Task: estimate the PBEsol result for VWB4 [Pmmm, #47] (superlattice, 1/1 stacking).
Answer: elastic Debye temperature θD 758.8 K

Task: estimate the r2SCAN+rVV10 result for K2Li2NpTe4 [C2/m, #12].
Answer: barycentre of the filled part of the Te 5s band referenced to the valence band edge Ev -9.78 eV, number of electrons in occupied 5p states per Te atom 4.8 and barycentre of the filled part of the Te 5p band referenced to the valence band edge Ev -1.33 eV

Task: estimate the r2SCAN result for LaCuGe2 [Cmcm, #63].
Answer: superconducting gap Δ 0.033 meV, London penetration length 65 nm, SC coherence length (ξ) 2800 nm, Sommerfeld constant γ including the electron-phonon factor (1 + λ) 3.6 mJ/(K² mol of formula units), spin-summed density of states at the Fermi energy 0.27 per eV per atom and unscreened plasma energy ħω_pl 3.6 eV

Task: estimate the r2SCAN result for Sr3MgNb2O9 [P-3m1, #164].
Answer: K0 151 GPa

In experiments on Ag2HgGeS4 (orthorhombic), the density is 5.629 g/cm³ (X-ray density).
Q: What does r2SCAN give for Ag2HgGeS4 [I-42m, #121]?
A: The hull distance is 11 meV atom⁻¹, the cohesive energy of the solid is 3.03 eV/atom, the mass per unit volume is 5.53 g/cc and the ΔEf with SOC is -0.289 eV/atom.

Q: What does r2SCAN+rVV10 give for melt-quenched amorphous TaAlZrOx (Ta:Al:Zr = 39:37:24) (remark: a learned potential made the glass)?
A: The mass density ρm is 5.936 g/cc, the elastic modulus (E) is 117.997 GPa, the mean cationic coordination number ⟨CN⟩ is 5.550, the average bond distance is 1.973 Å and the ΔEf is -3.220 eV/atom.

Task: estimate the r2SCAN with HSE06 band edges result for nitrogen incorporated on the selenium sublattice in CdAl4As4Se [R3m, #160].
Answer: ε(0/-1) − Ev 0.09 eV and Ec − ε(0/-1) 2.15 eV

Task: estimate the HSE06 result for a (001) slab of BaCuBSe3 [C2/m, #12] (d_slab = 7.1 Å).
Answer: surface ionization potential 4.79 eV

Q: What does HSE06 with spin-orbit coupling give for NaAgTlGaPo4 [I-4, #82]?
A: The signed inversion gap at the HSE06 level (positive if normal, negative if inverted) is -0.68 eV.

Task: estimate the HSE06 result for V3Cr2W7 [Immm] (+2.4% biaxial strain in the (100) plane).
Answer: volume per atom 14.7 Å³ per atom

Q: What does r2SCAN give for Mn3Ru [Cmcm, #63]?
A: The K0 is 126 GPa.

Q: What does HSE06 give for a (100) slab of Ga2AlSb3 [I-4m2, #119] (outermost layer Ga2AlSb3, subsurface Ga2AlSb3, from the bulk band edges)?
A: The surface electron affinity (EA) is 3.75 eV.

Q: What does PET-MAD-S 1.6 (machine-learned potential) give for Cu2HgSnTe4 [I-4] (remark: without LO-TO splitting)?
A: The top zone-centre optical mode is 174 cm⁻¹.

Task: estimate the HSE06 result for Zr4TiGa [P4/mmm, #123].
Answer: average DOS within approximately ±0.4 eV of the Fermi level 0.893 states/eV per atom

Q: What does r2SCAN give for CoGa3 [Cmcm, #63]?
A: The K0 is 112 GPa.

Q: What does PBEsol give for NaGeP [R3m, #160]?
A: The lowest Γ-point phonon frequency excluding acoustic modes (imaginary reported as negative) is 106.3 cm⁻¹, the average high-frequency dielectric constant is 10.62, the lattice thermal conductivity (κxx + κyy + κzz)/3 at room temperature is 6.788 W m⁻¹ K⁻¹, the κL (⊥ c, 300 K) is 9.046 W m⁻¹ K⁻¹, the lattice thermal conductivity κL along c at room temperature is 2.271 W m⁻¹ K⁻¹ and the average κL at room temperature (isotopically pure) is 7.239 W m⁻¹ K⁻¹.

Q: What does r2SCAN give for NaReBr6 [C2/m, #12]?
A: The magnetic Curie temperature is 171 K, the molecular-field ordering temperature is 238 K, the ΘCW is 238 K and the magnon band width is 110 meV.

Task: estimate the r2SCAN result for Ca2Pt3Al9 [Cmcm, #63].
Answer: mean atoms-in-molecules (AIM) charge on Ca 1.27 e, mean atoms-in-molecules (AIM) charge on Pt -4.61 e and mean atoms-in-molecules (AIM) charge on Al 1.25 e

Q: What does r2SCAN give for Sr3Ga2 [C2/c, #15]?
A: The bare Drude plasma energy is 2.18 eV, the lowest principal unscreened plasma frequency is 2.06 eV, the lowest volume plasmon energy Ep is 10.57 eV, the −ε1/ε2 at 633 nm is 0.47, the solar absorptance at zero transmittance is 46 % and the visible light transmittance of a 10 nm film is 41 %.

Q: What does HSE06 + spin-orbit coupling give for holes in the valence band of BaS3O9 [P21, #4] (remark: The holes are so heavy that they may hop rather than move in bands, which the calculation assumes)?
A: The S at carrier concentration 1e+18 cm⁻³ and T = 300 K is 792 μV K⁻¹, the S at carrier concentration 1e+19 cm⁻³ and T = 300 K is 594 μV K⁻¹, the S at carrier concentration 1e+20 cm⁻³ and T = 300 K is 395 μV K⁻¹ and the S at carrier concentration 1e+21 cm⁻³ and T = 300 K is 191 μV K⁻¹.

Q: What does r2SCAN give for Li4Sm3Ge4 [Immm, #71]?
A: The elastic constant C11 is 139 GPa, the elastic constant C12 is 44.6 GPa, the elastic constant C13 is 24.5 GPa, the elastic constant C22 is 102 GPa, the elastic constant C23 is 22.6 GPa and the elastic constant C33 is 152 GPa.

Task: estimate the r2SCAN+rVV10 shifted to the HSE06 gap result for Rb3Mg2CdCl9 [P-3m1].
Answer: photon energy at which the direct absorption coefficient reaches 1 μm⁻¹ 5.22 eV, computed optical absorption onset relative to Eg 0.43 eV, photon energy at which the direct absorption coefficient reaches 10 μm⁻¹ 6.39 eV, direct absorption coefficient at 589 nm 0.00 per μm and ideal solar cell efficiency for a 0.5 μm thick absorber with direct absorption only 0.0 %

Q: What does r2SCAN+rVV10 give for body-centered cubic lithium(110)/orthorhombic CaTi2O4(001)?
A: The work of separation is 1.50 J m-2, the shortest nearest-neighbor distance across the interface is 1.87 Å and the Φ(Li) − Φ(CaTi2O4) is 0.326 eV.

Task: estimate the r2SCAN result for ScZrCu10 [Pmmm, #47].
Answer: principal EFG component Vzz at the Sc site 3.50 ×10²¹ V/m², asymmetry parameter of the electric field gradient at Sc 0.07, Sc NQCC (absolute value) 18.6 MHz, max. NQR freq. (Sc) 3.99 MHz, principal EFG component Vzz at the Zr site 6.56 ×10²¹ V/m² and asymmetry parameter of the electric field gradient at Zr 0.13

Task: estimate the PBEsol result for In2ZnN [Cmcm] (-3% uniaxial strain along [100]).
Answer: average DOS within approximately ±0.2 eV of the Fermi level 0.218 states/eV per atom, E_strained − E_unstrained 6.433 meV atom⁻¹ and uniaxial stress (tension positive) -4.131 GPa

Task: estimate the PBEsol result for a (110) slab of MnRuCoSi [F-43m, #216] (d_slab = 4.0 Å).
Answer: surface energy per unit area 2.43 J m-2

Q: What does r2SCAN give for LaMgZn4 [P6/mmm, #191]?
A: The product of resistivity and electron mean free path along the least favourable axis is 20.4 ×10⁻¹⁶ Ω m².

Task: estimate the r2SCAN result for HfNiAs [P-6m2, #187].
Answer: absorptive part of the interband relative permittivity at 0.5 eV 3.5, absorptive part of the interband relative permittivity at 0.75 eV 6.1, absorptive part of the interband relative permittivity at 1 eV 12, absorptive part of the interband relative permittivity at 1.25 eV 16, absorptive part of the interband relative permittivity at 1.5 eV 21 and absorptive part of the interband relative permittivity at 2 eV 14

Task: estimate the PET-OMat-S (machine-learned potential) result for HfZr6In [Amm2, #38].
Answer: K0 85 GPa

Task: estimate the r2SCAN result for Mg4Ag3Ga2 [C2/m, #12].
Answer: reflectivity at 450 nm 76 %, reflectivity at 550 nm 75 %, reflectivity at 633 nm 76 % and reflectivity at 650 nm 76 %

Q: What does r2SCAN give for Sr3Ca7Au4 [C2/m, #12]?
A: The computed energy band gap is 0.00 eV.

Q: What does r2SCAN give for CrRhAs [P-62m, #189]?
A: The free-carrier plasma frequency is 1.80 eV, the √⟨v_F²⟩ is 2.34 ×10⁵ m/s, the ρλ is 40.2 ×10⁻¹⁶ Ω m², the min. plasma freq. is 1.32 eV, the maximum plasma frequency is 2.51 eV and the resistivity × MFP along the best axis is 23.3 ×10⁻¹⁶ Ω m².